[GW (G0W0 from r²SCAN)] rhombohedral Be3Cd2Zn2S7 (R3m, No. 160): calculated band gap = 3.0 eV
[r²SCAN+rVV10] KEuBr3 (R-3): distance to the next valence band of its spin = 0.00 eV
[DFT-r2SCAN] tetragonal Rb4PaO5 (I4, No. 79): site moments (Pa) = 0.07 μB
[DFT-r2SCAN] tetragonal U2Pt2Sn (P4_2/mnm, No. 136): sizes of spin moments (with spin-orbit coupling, U) = 1.97 μB, net spin moment (with spin-orbit coupling) = 0.09 μB per formula unit
[DFT-r2SCAN] Ni21Ge2B6 (Fm-3m), Ge and Ni on each other's sites, charge: 0: energy to exchange two nearby atoms = 1.20 eV
[DFT-HSE06] monoclinic WTi2SiC4 (Pm, No. 6), neutral C-site vacancy (next to 2 Si and 2 W), 32-atom supercell: density of states within about 0.4 eV of the Fermi level = 0.251 states/eV per atom
[DFT-r2SCAN] Ta2Pt3S8 (Pbam): rms displacement at 298 K (Pt, a) = 0.086 Å, rms displacement at 298 K (Pt, b) = 0.086 Å, rms displacement at 298 K (Pt, c) = 0.083 Å, rms displacement at 298 K (Ta, a) = 0.079 Å, rms displacement at 298 K (Ta, b) = 0.081 Å, rms displacement at 298 K (Ta, c) = 0.072 Å
[DFT-r2SCAN] orthorhombic CaRhIn (Pnma, No. 62), (101)-oriented surface, outermost layer CaRh, subsurface Ca: work function = 3.0 eV
[r²SCAN+rVV10] triclinic TeSeF (P-1, No. 2), 300 K: median speed (heat carriers along the best direction) = 1.9 km/s, median lifetime (heat carriers along the best direction) = 5.0 ps
[SOGGA] NbVO5 (Pmn21): mean electron effective mass = 1.40 electron masses
[DFT-r2SCAN] CuAl2AsSe2 (I-4m2), (100) surface, ending in CuAl2AsSe2 over CuAl2AsSe2, from the bulk band edges: surface electron affinity = 3.9 eV
[r²SCAN+rVV10] monoclinic BaNi2 (P2_1/m, No. 11): magnetisation = 0.16 T, spin polarisation at Fermi level = -16 %
[PBEsol+SOC] HfB12 (Fm-3m): superconducting gap = 0.58 meV, gap spread = 10 %, London penetration depth = 39 nm, coherence length = 250 nm, Sommerfeld coefficient with phonon enhancement = 5.0 mJ/(K² mol of formula units), states of both spins at Fermi level = 0.10 per eV per atom
[DFT-r2SCAN] La2Ag5Zn5 (Pmmm): interband ε2 (0.5 eV) = 90, interband ε2 (0.75 eV) = 60, interband ε2 (1 eV) = 37, interband ε2 (1.25 eV) = 24, interband ε2 (1.5 eV) = 20, interband ε2 (2 eV) = 15
[DFT-r2SCAN] monoclinic La3NiAg (C2/m, No. 12): interband ε2 (3 eV) = 11, interband ε2 (5 eV) = 5.5
[r²SCAN+rVV10] monoclinic RaSn5Br12 (C2/m, No. 12): mean Bader basin volume (Ra) = 32.4 Å³, mean Bader basin volume (Sn) = 24.1 Å³, mean Bader basin volume (Br) = 39.5 Å³